Calculated properties

orthorhombic Na4LiH5 [Immm, orthorhombic]; r2SCAN; total magnetic moment 0.00 μB/formula unit
CsRuIr2As3 [P21/m]; r2SCAN; magnetic moment 0.00 μB per formula unit
cubic ZnCoAl4O8 [F-43m, cubic]; HSE06 (remark: other calculations of this phase find no net moment); magnetic moment 3.00 μB per formula unit
rhombohedral Sr2La2NiW2O12 [R-3m, rhombohedral]; BLYP (remark: another spin order may be lower); magnetic moment 2.00 μB per formula unit
orthorhombic Sr2IrRuFe2Si4 [C222, orthorhombic]; HSE06 (remark: another spin order may be lower); total magnetic moment per formula unit 3.55 μB
rhombohedral MgLa2FeO6 [R-3, rhombohedral]; PBEsol (remark: another spin order may be lower); magnetic moment 2.0 μB per formula unit
cubic Ti2CoCu3In2 [Pn-3m, cubic]; r2SCAN; total spin moment 0.00 μB/formula unit
CsB6 [Pm-3m]; r2SCAN; total spin moment 0.00 μB/formula unit
cubic MgAgBi [F-43m, cubic]; r²SCAN+rVV10; magnetic moment per formula unit 0.00 μB
Ir3CuZn2Al2 [P4/mmm]; r2SCAN; magnetic moment 0.00 μB per formula unit
orthorhombic Cu2Mg28InAlO32 [Cmmm, orthorhombic]; r²SCANh; net moment 0.00 μB/formula unit
Fe2PF [R-3m]; PBEsol (remark: doubtful: the cell's symmetry or starting geometry may have kept it from a lower structure; another spin order may be lower); total magnetic moment 2.59 μB per formula unit
Na3MnTi2Se6 [P-1]; r2SCAN; total spin moment per formula unit 6.0 μB
triclinic RuIn32As7P24 [P1, triclinic]; r²SCAN+rVV10 (remark: the magnetic order is undecided); total magnetic moment per formula unit 1.00 μ_B
CuFeSe2 [P-42m]; optB86b-vdW (remark: in its own antiferromagnetic order); total magnetic moment 0.00 μB per formula unit
GdC2 [I4/mmm]; PBE (remark: in its own antiferromagnetic order); total magnetic moment 0.00 μB per formula unit